Calculations on AuCaSb [No. 216] with DFT-PBEsol yield an electronic density of states near the Fermi level (within about 0.2 eV) of 0.082 states/eV per atom, a Hill-averaged shear modulus G_H of 31.53 GPa, an E_VRH of 81.55 GPa, a stiffness matrix element C11 of 104.4 GPa, a stiffness matrix element C12 of 46.40 GPa and a stiffness matrix element C44 of 33.34 GPa.

Calculations on AgTi [No. 129] with DFT-r2SCAN yield an electronic density of states near the Fermi level (within about 0.2 eV) of 0.567 states/eV per atom, a mean Fermi velocity ⟨v_F⟩ of 3.899 10⁵ m/s, a direction-averaged ω_p of 4.035 eV, a basal-plane Drude plasma energy ħω_p of 4.399 eV, a free-carrier plasma energy in the c direction of 3.186 eV and a bulk resistivity × MFP, directional mean of 13.41 10⁻¹⁶ Ω m².

With DFT-r2SCAN, we obtain for MgPd [Pm-3m] (on the lattice of MgAu) an electronic density of states near the Fermi level (within about 0.2 eV) of 0.452 states/eV per atom, a mean Fermi velocity ⟨v_F⟩ of 8.395 10⁵ m/s, a direction-averaged ω_p of 7.690 eV and a bulk resistivity × MFP, directional mean of 8.400 10⁻¹⁶ Ω m².

Calculations on ZrMoGe2 [R-3m] with DFT-PBEsol yield an electronic density of states near the Fermi level (within about 0.2 eV) of 0.665 states/eV per atom, a mean Fermi velocity ⟨v_F⟩ of 3.126 10⁵ m/s, a direction-averaged ω_p of 3.478 eV, a basal-plane Drude plasma energy ħω_p of 3.869 eV, a free-carrier plasma energy in the c direction of 2.520 eV and a bulk resistivity × MFP, directional mean of 16.09 10⁻¹⁶ Ω m².

Calculations on fcc Ca with DFT (LDA) yield an electronic density of states near the Fermi level (within about 0.2 eV) of 1.217 states/eV per atom and a mean Fermi velocity ⟨v_F⟩ of 3.099 10⁵ m/s.

With DFT-r2SCAN, we obtain for CuPtRuNb [No. 99] an electronic density of states near the Fermi level (within about 0.2 eV) of 0.279 states/eV per atom and a mean Fermi velocity ⟨v_F⟩ of 3.901 10⁵ m/s.

With DFT-r2SCAN, we obtain for Mo3Ir [P-6m2] an electronic density of states near the Fermi level (within about 0.2 eV) of 0.931 states/eV per atom, a mean Fermi velocity ⟨v_F⟩ of 4.298 10⁵ m/s, a direction-averaged ω_p of 6.351 eV, a basal-plane Drude plasma energy ħω_p of 6.895 eV, a free-carrier plasma energy in the c direction of 5.092 eV and a bulk resistivity × MFP, directional mean of 6.663 10⁻¹⁶ Ω m².

Calculations on AgLaSb2 [No. 129] with rev-vdW-DF2 (remark: doubtful) yield an electronic density of states near the Fermi level (within about 0.2 eV) of 0.309 states/eV per atom.

Calculations on TaWC2 [No. 25] with DFT-PBE yield an electronic density of states near the Fermi level (within about 0.2 eV) of 0.608 states/eV per atom and a mean Fermi velocity ⟨v_F⟩ of 3.660 10⁵ m/s.

With DFT-PBE, we obtain for In2Ti [No. 139] (remark: doubtful) an electronic density of states near the Fermi level (within about 0.2 eV) of 0.529 states/eV per atom.

With DFT-r2SCAN, we obtain for cubic TiC an electronic density of states near the Fermi level (within about 0.2 eV) of 0.130 states/eV per atom, a direction-averaged ω_p of 3.809 eV and a bulk resistivity × MFP, directional mean of 23.39 10⁻¹⁶ Ω m².

With DFT-PBE, we obtain for rock-salt TaC [Fm-3m] (at 6 GPa) an electronic density of states near the Fermi level (within about 0.2 eV) of 0.309 states/eV per atom and a mean Fermi velocity ⟨v_F⟩ of 9.813 10⁵ m/s.

With DFT-PBEsol, we obtain for Ti2CN [R-3m] an electronic density of states near the Fermi level (within about 0.2 eV) of 0.324 states/eV per atom, a mean Fermi velocity ⟨v_F⟩ of 6.124 10⁵ m/s, a direction-averaged ω_p of 6.293 eV, a basal-plane Drude plasma energy ħω_p of 6.333 eV, a free-carrier plasma energy in the c direction of 6.212 eV and a bulk resistivity × MFP, directional mean of 8.489 10⁻¹⁶ Ω m².

Calculations on a freestanding sheet of NbNI (bilayer, 0° twist, I atop Nb) with rev-vdW-DF2 yield an electronic density of states near the Fermi level (within about 0.2 eV) of 0.545 states/eV per atom.

Calculations on the (1 0 0) surface of RhO2 [No. 136] (4.5 Å slab) with DFT-PBE yield an electronic density of states near the Fermi level (within about 0.2 eV) of 1.064 states/eV per atom.

Calculations on IrCu [No. 187] with vdW-DF-cx yield an electronic density of states near the Fermi level (within about 0.2 eV) of 1.158 states/eV per atom, a Hill-averaged shear modulus G_H of 91.21 GPa, an E_VRH of 244.2 GPa, a stiffness matrix element C11 of 456.0 GPa, a stiffness matrix element C12 of 208.1 GPa and a stiffness matrix element C13 of 143.2 GPa.

Calculations on TaZrSi [No. 46] with DFT-PBE yield an electronic density of states near the Fermi level (within about 0.2 eV) of 0.555 states/eV per atom.

With DFT-PBE, we obtain for Pt2AgRu [No. 156] an electronic density of states near the Fermi level (within about 0.2 eV) of 1.221 states/eV per atom and a mean Fermi velocity ⟨v_F⟩ of 3.026 10⁵ m/s.

With DFT-r2SCAN, we obtain for rocksalt HfC [No. 225] an electronic density of states near the Fermi level (within about 0.2 eV) of 0.121 states/eV per atom.

With DFT-r2SCAN, we obtain for CsCl-type TlMg an electronic density of states near the Fermi level (within about 0.2 eV) of 0.342 states/eV per atom and a mean Fermi velocity ⟨v_F⟩ of 14.52 10⁵ m/s.

Calculations on ZrS [P4/nmm] with DFT-r2SCAN yield an electronic density of states near the Fermi level (within about 0.2 eV) of 0.656 states/eV per atom, a direction-averaged ω_p of 5.776 eV, a basal-plane Drude plasma energy ħω_p of 6.812 eV, a free-carrier plasma energy in the c direction of 2.696 eV, a bulk resistivity × MFP, directional mean of 9.522 10⁻¹⁶ Ω m² and a resistivity–mean free path product in the basal plane of 7.231 10⁻¹⁶ Ω m².

Calculations on Ti2MoRu [P4/mmm] with DFT-PBEsol yield an electronic density of states near the Fermi level (within about 0.2 eV) of 0.782 states/eV per atom, a mean Fermi velocity ⟨v_F⟩ of 4.883 10⁵ m/s, a Hill-averaged shear modulus G_H of 82.20 GPa, an E_VRH of 218.0 GPa, a stiffness matrix element C11 of 341.5 GPa and a stiffness matrix element C12 of 157.5 GPa.

Calculations on GaTi2 [No. 194] (under biaxial strain of -4.5% in the (0001) plane) with DFT-PBEsol yield an electronic density of states near the Fermi level (within about 0.2 eV) of 0.918 states/eV per atom, a direction-averaged ω_p of 3.487 eV, a basal-plane Drude plasma energy ħω_p of 3.145 eV, a free-carrier plasma energy in the c direction of 4.085 eV, a bulk resistivity × MFP, directional mean of 11.94 10⁻¹⁶ Ω m² and a resistivity–mean free path product in the basal plane of 13.86 10⁻¹⁶ Ω m².

Calculations on B2 RuHf [No. 221] with MS2 yield an electronic density of states near the Fermi level (within about 0.2 eV) of 0.196 states/eV per atom and a mean Fermi velocity ⟨v_F⟩ of 8.468 10⁵ m/s.